{"formula": "Bi2K3LaS6", "sg": "C2/m, no. 12", "xc": "r²SCAN+rVV10", "distance to the convex hull [meV atom⁻¹]": 0.0, "crystal binding energy relative to isolated atoms [eV per atom]": 3.92, "mass density [g/cm^3]": 4.38, "DFT+SOC formation energy [eV per atom]": -1.313}